DFT results

| crystal | symmetry | system | functional | remark | result |
|---|---|---|---|---|---|
| WSrO4 | P2/c | -1.5% uniaxial strain along [001] | PBEsol | - | theoretical energy gap 3.2 eV |
| ordered GeSe0.5Te0.5 | - | lithium incorporated on the germanium sublattice (3-fold site) in a sheet, 25% Li | BLYP | doubtful | workfunction 4.5 eV |
| film of Pnma LaBO3(101) on Ia-3 In2O3(100) | - | - | r2SCAN+rVV10 | - | closest atomic contact across the interface 2.10 Å |
| MnFe2Sb | Fm-3m | - | r2SCAN | - | per-atom electron population of the occupied Fe(3d) states 7.0; barycentre of the filled part of the Fe 3d band referenced to the Fermi energy -2.28 eV; per-atom electron population of the occupied Mn(3d) states 5.8; barycentre of the filled part of the Mn 3d band referenced to the Fermi energy -2.65 eV; per-atom electron population of the occupied Sb(5s) states 1.5; barycentre of the filled part of the Sb 5s band referenced to the Fermi energy -11.24 eV |
| P4/mmm TiAl(110) contact to I4122 CdAs2(100), lattice match 3 | - | - | r2SCAN+rVV10 with HSE06 band edges | this method failed a lab check: a barrier's change between two metals on one substrate | Φ_Bn 0.150 eV; Φ_Bp 0.760 eV |
| Zr3Gd4O12 | P-1 | 155Gd nuclear gamma resonance (NGR) spectrum | r2SCAN | - | site-averaged isomer shift δ_IS (rel. to SmPd3 source) 0.51 mm/s |
| TaCoTe2 | P3m1 | at 600 K | r2SCAN+rVV10 | - | a-axis κ_ph within one 100 nm crystallite 6.5 W/mK; lattice contribution to the thermal conductivity along b within one grain of size 100 nm 6.5 W/mK; c-axis κ_ph within one 100 nm crystallite 0.52 W/mK |
| Ba4RhSbO8 | Cmmm | Ba vacancy, site 4j at 0 0.14 0.5, in the growth that favours it most | r2SCAN with HSE06 band edges | further charges may be stable | formation energy (charge -1, Fermi level at VBM) 2.91 eV; formation energy (charge -2, Fermi level at VBM) 4.23 eV |
| Rh12SrSi6 | R-3m | - | r2SCAN | - | resistivity–mean free path product along the worst axis 18.6 ×10⁻¹⁶ Ω m² |
| ZnSnPSb | Cc | (010) surface, 12.7 Å film | HSE06 | - | surface ionization energy 5.1 eV |
| In3Na4SbSe8 | R-3m | - | r2SCAN+rVV10 | - | principal EFG component V_zz at the In site -0.71 ×10²¹ V/m²; quadrupole asymmetry parameter for indium 0.53; magnitude of C_Q(In) 13.2 MHz; frequency of the uppermost In NQR line 2.15 MHz; principal EFG component V_zz at the Sb site 1.04 ×10²¹ V/m²; quadrupole asymmetry parameter for antimony 0.00 |
| AlInO3 | R3m | at 12 GPa | MN12-SX | - | theoretical direct band gap 4.047 eV |
| ZrScN2 | P4/mmm | - | r2SCAN | - | min. optical phonon freq. at Γ (imag. as negative) 245.7 cm^-1 |
| monoclinic Sr2SiO4 | - | Sr 3d5/2 XPS peak | HSE06 | - | VBM-referenced binding energy (BE) 129.66 eV |
| ordered Mg0.6Zn0.4Te | I-4m2 | +0.75% uniaxial strain along [001] | PBEsol | - | mean atomic volume 31 Å3/atom |
| film of Im-3m W(110) on F-43m ZnSe(110) | - | - | r2SCAN+rVV10 | - | closest atomic contact across the interface 2.56 Å; interfacial dipole shift 0.70 eV |